Simulation summary

| Formula | Symmetry | Method | Result |
|---|---|---|---|
| HfZrTi2S8 | C2/m | HSE06+D3 | unit cell volume 507.7 Å³; number of formula units Z 2 |
| Cd2Pd | I4/mmm | optB88-vdW | unit cell volume 112.5 Å³; number of formula units Z 2; volume per atom 18.75 Å³ |
| Si₃₇C₃₅ | P3m1 | r2SCANh | unit cell volume 756.0 Å³; number of formula units Z 1 |
| γ-TiH | P4₂/mmc | TPSS | unit cell volume (Z = 2) 39.21 Å³ |
| Mg3CdSe4 | I-42m | r2SCAN+rVV10 | unit cell volume (16 atoms) 424.5 Å³ |
| Zn₃S₂Te | P3m1 | PBEsol | unit cell volume (6 atoms) 131.7 Å³ |
| YPtTiTe5 | P21/m | r2SCAN+rVV10 | unit cell volume (64 atoms) 1777 Å³ |
| Ti₃Sr₂BaO₉ | Cmmm | r2SCAN | unit cell volume (30 atoms) 367.5 Å³ |
| Zr2InN | R-3m | r2SCAN | unit cell volume (hexagonal axes) 209.9 Å³; number of formula units Z 3 |
| Ta₃BC₃ | Imm2 | PET-OMat-S (machine-learned potential) | unit cell volume (Z = 2) 149.3 Å³; volume per atom 10.66 Å³ |
| YZnAs2 | P4/nmm | r2SCAN | unit cell volume (8 atoms) 160.5 Å³ |
| Cu₂YSi | Pnma | r2SCAN | unit cell volume (Z = 4) 257.9 Å³ |
| PtRhAl2 | I4/mmm | r2SCAN | unit cell volume (Z = 2) 110.3 Å³; volume per atom 13.79 Å³ |
| Mo₂V₅Nb | I4/mmm | r2SCAN | unit cell volume 231.7 Å³; number of atoms in the cell 16 |
| Al₄AsP₃O₁₆ | I4̄ | MACE-MPA-0+D3(BJ) (machine-learned potential) | unit cell volume (Z = 2) 748.3 Å³ |
| SrBi2O6 | P-31m | PBE0 | unit cell volume 143.3 Å³; number of formula units Z 1 |
| ZrHfAsN | R3m | r2SCAN | unit cell volume (hexagonal axes) 187.1 Å³; number of formula units Z 3 |
| CuAgBr₆ | R3̄ | HISS | unit cell volume (hexagonal axes, Z = 3) 654.2 Å³; volume per atom 27.26 Å³ |
| hexagonal close-packed La | - | PBEsol | unit cell volume 69.15 Å³; number of atoms in the cell 2; volume per atom 34.57 Å³ |
| Cd₆S₅Se | P3m1 | Stillinger-Weber (force field) | unit cell volume 303.5 Å³; number of atoms in the cell 12 |
| Al₂La₂Te | R3̄m | r2SCAN | unit cell volume (hexagonal axes) 437.2 Å³; number of atoms in the cell 15 |
| CuInSeS | I212121 | r2SCAN | unit cell volume (16 atoms) 364.8 Å³; volume per atom 22.80 Å³ |
| MgHf3C2N2 | R-3m | r2SCAN | unit cell volume (hexagonal axes) 285.4 Å³; number of formula units Z 3 |
| Li2WO3(TeO3) | P21/c | r2SCAN0 | unit cell volume 480.0 Å³; number of formula units Z 4; volume per atom 12.00 Å³ |
| Al₃Y₂BN₆ | Cm | SevenNet-0 (machine-learned potential) | unit cell volume (24 atoms) 282.5 Å³ |
| PbTe₃ | P4/mmm | r2SCAN+rVV10 | unit cell volume (Z = 1) 132.4 Å³ |
| W₄Lu₃YN₁₂ | C2 | r2SCAN | unit cell volume 604.4 Å³; number of formula units Z 2 |
| β-brass (ZnCu) | - | r2SCAN | unit cell volume (Z = 1) 24.86 Å³ |
| Fe2NiRh | Cmmm | r2SCAN | unit cell volume (8 atoms) 100.2 Å³ |
| In3GaAlN5 | R3m | PBEsol | unit cell volume (hexagonal axes) 408.7 Å³; number of formula units Z 3 |
| Al₅AgTi₄ | P4/mmm | PET-OMat-S (machine-learned potential) | unit cell volume (Z = 1) 162.9 Å³ |
| ZrNa₂Cl₆ | P4₂/mnm | r2SCAN+rVV10 | unit cell volume 467.6 Å³; number of atoms in the cell 18 |